DFT results

| Crystal | Functional | Remark | Vibrational entropy at 300 K [k_B per atom] | Zero point energy EZP [meV atom⁻¹] |
|---|---|---|---|---|
| melt-quenched amorphous silicon-carbon-hydrogen (25 at.% Si, 52 at.% C and 23 at.% H, 2.574 g/cc) | r2SCAN+rVV10 | a learned potential made the glass | 0.904 | 165 |
| melt-quenched amorphous silicon aluminum oxynitride (Al/(Si+Al) = 0.05, N/(N+O) = 0.52) | r2SCAN+rVV10 | a learned potential made the glass | 1.37 | 108 |
| amorphous Si64H27N9 at 2.093 g/cm³ | r2SCAN+rVV10 | a learned potential made the glass | 1.86 | 109 |
| a-Mo₀.₅₈Ti₀.₁₆Nb₀.₁₂P₀.₁₄ | r2SCAN | a learned potential made the glass | 3.70 | 35.9 |
| amorphous C51H49 at 2.213 g/cm³ | r2SCAN+rVV10 | a learned potential made the glass; the glass is under strong stress | 0.428 | 253 |
| amorphous Ti56Zr35Al9 oxide | r2SCAN+rVV10 | a learned potential made the glass | 2.06 | 74.2 |
| amorphous Ge34Se50Te16 | r2SCAN+rVV10 | a learned potential made the glass | 4.99 | 26.4 |
| a-Mo₀.₆₂B₀.₃₈ | r2SCAN | a learned potential made the glass | 2.69 | 59.0 |